Calculations on the Sr-Ag-Hg compound Sr2AgHg (#38) with r²SCAN yield a states at Fermi level with spin-orbit coupling of 0.54 per eV per atom.
Calculations on a Cd_Te center in ordered Mg0.75Cd0.25Te (#115) (Wyckoff site 2g, x = 0, y = 0.5, z = 0.63) with r²SCAN+rVV10 with HSE06 band edges yield a zero phonon line (electron capture at charge +1) of 1.39 eV, a relaxation energy (electron capture at charge +1) of 0.76 eV, an emission peak if radiative (electron capture at charge +1) of 0.63 eV and an emission width at 300 K (electron capture at charge +1) of 0.47 eV.
Calculations on YNaCs2At6 (#225) with r²SCAN+rVV10 shifted to the HSE06 gap yield a refractive index at long wavelengths of 2.01, an electronic permittivity of 4.05, a refractive index at 589 nm of 2.11, a Abbe number of 14, an onset of direct absorption at 1 per μm of 3.77 eV and a theoretical onset above band gap of 0.15 eV.
Calculations on calcium scandium germanide (CaScGe2) (#38) with r²SCAN yield a mean Bader basin volume (Ca) of 13.7 Å³, a mean Bader basin volume (Sc) of 13.7 Å³ and a mean Bader basin volume (Ge) of 29.5 Å³.